Compound & Space group & System & Method & Result \\
\hline
CaMgP2O7 & P-1 & - & r²SCAN & volume 11.5 Å3/atom \\
Br6NaRbSr2 & R3, #146 & - & r²SCAN+rVV10 & CBM effective mass 0.38 m_e \\
C9H15F3O3 & P63 & - & r²SCAN+rVV10 & n(C 2p) per atom summed over filled states 2.7; centroid of the occupied C 2p PDOS (E_VBM = 0) -5.19 eV; n(H 1s) per atom summed over filled states 0.8; centroid of the occupied H 1s PDOS (E_VBM = 0) -5.25 eV; n(O 2p) per atom summed over filled states 4.5; centroid of the occupied O 2p PDOS (E_VBM = 0) -3.21 eV \\
PdPu2RbS4 & Cmcm, #63 & - & r²SCAN & ρλ product along the least favorable axis 986 ×10⁻¹⁶ Ω m²; spin polarization of the current 74 % \\
MoP2 & Cmc2_1, #36 & - & GGA-PBEsol & density of states N(E) averaged over approximately EF ± 0.2 eV 0.165 states/eV per atom \\
AgPd6Zn & P4/mmm, #123 & - & r²SCAN & abs. cross section per particle volume (small sphere in water, 400–700 nm) 19 μm²/μm³; abs. cross section per particle volume (small sphere in water, 700–1350 nm) 4.3 μm²/μm³ \\
CuF6Li2 & Pnnm, #58 & - & r²SCAN & E_above_hull 24 meV/atom; cohesion energy 3.53 eV atom⁻¹; crystallographic density Dx 3.31 g/cm^3 \\
BiGa2Rh4SbV4 & I-4, #82 & cell parameters taken from Nb4Rh4Ga2BiSb & GGA-PBEsol & frequency of the lowest Γ-point optical mode (negative values denote imaginary frequencies) 65.84 1/cm \\